r2SCAN+rVV10 gives PtGeS4 (C2/m) a mean Pt Bader volume of 15.3 Å³, a mean Ge Bader volume of 10.8 Å³ and a mean S Bader volume of 22.8 Å³. DFT-r2SCAN gives BaUSi2O8 (Cmcm) a mean Ba Bader volume of 25.8 Å³, a mean U Bader volume of 15.0 Å³, a mean Si Bader volume of 2.7 Å³ and a mean O Bader volume of 16.6 Å³.